DFT results

Calculations on Ba$_2$La$_3$Se$_6$ [C2/m] with r2SCAN+rVV10 yield a DOS at E$_F$ of 0.32 per eV per atom. With HSE06 hybrid DFT, we obtain for Hf$_2$ZrTi$_3$N$_6$ [C2/m] (under uniaxial strain of +1.6% in the [100] direction, other dimensions fixed) a near-Fermi-level density of states (DOS, window half-width ≈ 0.4 eV) of 0.320 states/eV per atom, a ΔE vs. the undeformed cell of 3.975 meV/atom and a σ (uniaxial, tension positive) of 7.349 GPa.